Task: estimate the PET-OMat-S (machine-learned potential) result for tetragonal CrFe$_{2}$ScN (P4/mmm, no. 123).
Answer: conventional cell volume (5 atoms) 58.62 Å³

Task: estimate the PET-OMat-S (machine-learned potential) result for rhombohedral La$_{2}$FeZnO$_{6}$ (R$\bar{3}$, no. 148).
Answer: volume of the conventional unit cell (hexagonal axes) 371.0 Å³, number of atoms in the cell 30 and volume per atom 12.37 Å³

Task: estimate the TPSS result for zinc-blende ZnS (F-43m).
Answer: cell volume V (8 atoms) 158.0 Å³

Q: What does r2SCAN meta-GGA give for orthorhombic NbW$_{2}$Pt$_{2}$Al$_{4}$ (C222, no. 21)?
A: The volume of the unit cell is 279.5 Å³ and the number of formula units Z is 2.

Q: What does rVV10 give for L1₁-ordered PtCu?
A: The volume of the conventional unit cell (hexagonal axes) is 85.79 Å³ and the number of formula units Z is 3.

Q: What does PBE+D3(BJ) give for rhombohedral Ga$_{3}$Sb$_{2}$PAs$_{4}$ (R3m, no. 160)?
A: The unit cell volume (hexagonal axes) is 793.3 Å³, the number of formula units Z is 3 and the volume per atom is 26.44 Å³.

Task: estimate the DFT (PBEsol) result for trigonal TiTa$_{2}$W$_{3}$N$_{6}$ (P3m1, no. 156).
Answer: unit cell volume (Z = 1) 121.8 Å³

Task: estimate the Stillinger-Weber (force field) result for monoclinic HgZn$_{3}$S$_{4}$ (Cm, no. 8).
Answer: conventional cell volume 338.5 Å³, number of formula units Z 2 and volume per atom 21.16 Å³

Q: What does PBE+D3(BJ) give for tetragonal Cs$_{2}$Mg$_{2}$SbBi (P4mm, no. 99)?
A: The cell volume V is 218.8 Å³ and the number of atoms in the cell is 6.

Task: estimate the rev-vdW-DF2 result for ThOCl2 (P63/mmc).
Answer: unit-cell volume 181.8 Å³ and number of formula units Z 2

Q: What does DFT (PBEsol) give for In3AlSb4 (Pm)?
A: The volume of the unit cell is 264.9 Å³ and the number of formula units Z is 1.

Task: estimate the r2SCAN meta-GGA result for cubic ScZrRu$_{2}$ (Fm$\bar{3}$m, no. 225).
Answer: cell volume (Z = 4) 268.0 Å³

Q: What does DFT (PBEsol) give for Lu2AlSi2 (Immm)?
A: The volume of the unit cell is 185.1 Å³ and the number of formula units Z is 2.

Q: What does PET-OMAD-S (machine-learned potential) give for trigonal SnGe$_{3}$ (P3m1, no. 156)?
A: The cell volume (4 atoms) is 102.6 Å³ and the volume per atom is 25.66 Å³.

Task: estimate the DFT (PBEsol) result for orthorhombic La$_{2}$AlCd (Cmmm, no. 65).
Answer: unit cell volume 220.0 Å³ and number of atoms in the cell 8

Q: What does r2SCAN meta-GGA give for tetragonal Hf$_{2}$ReB$_{2}$ (P4/mbm, no. 127)?
A: The conventional cell volume (Z = 2) is 129.7 Å³.

Q: What does PBEsol+D3(BJ) give for tetragonal CdHgSe$_{2}$ (P$\bar{4}$m2, no. 115)?
A: The unit cell volume (8 atoms) is 219.1 Å³.

Q: What does DFT-LDA give for monoclinic Ti$_{2}$TaGeSi$_{5}$ (C2, no. 5)?
A: The volume of the conventional unit cell (Z = 2) is 253.1 Å³ and the volume per atom is 14.06 Å³.

Task: estimate the PET-OMat-S (machine-learned potential) result for orthorhombic CuRhAl$_{4}$ (Cmmm, no. 65).
Answer: volume of the unit cell (Z = 2) 173.4 Å³

Task: estimate the HSE06+D3 result for BeAlPTe (R3m).
Answer: unit cell volume (hexagonal axes) 246.8 Å³ and number of formula units Z 3

Q: What does MACE-MPA-0 (machine-learned potential) give for B2 nickel beryllide?
A: The unit cell volume is 17.95 Å³ and the number of atoms in the cell is 2.

Q: What does GFN1-xTB (tight binding) give for HfSi2N4 (P21/m)?
A: The unit cell volume is 179.6 Å³, the number of atoms in the cell is 14 and the volume per atom is 12.83 Å³.

Task: estimate the WC result for rhombohedral ScInGa$_{2}$Se$_{6}$ (R3, no. 146).
Answer: unit-cell volume (hexagonal axes, Z = 3) 700.7 Å³

Q: What does r2SCAN meta-GGA give for hexagonal InGaO3 (P63/mmc)?
A: The cell volume is 115.0 Å³ and the number of atoms in the cell is 10.